DFT results

With G0W0 with spin-orbit coupling, we obtain for ordered KGa₀.₅Al₀.₅Te₂ (No. 121) a calculated E_g of 2.7 eV.
Calculations on HfSiC₂ (No. 115) with MS2 yield a calculated E_g of 0.0 eV.
With PW91, we obtain for D022 TiAl₃ (uniaxially strained by +1% along [110]) a calculated E_g of 0.0 eV. Measurements on unstrained TiAl3 (phase not stated) find a band gap of 0 eV (metallic, no gap).
With DD-RSH-CAM with spin-orbit coupling, we obtain for SnP₂Se₂S₄ (No. 1) a calculated E_g of 1.8 eV.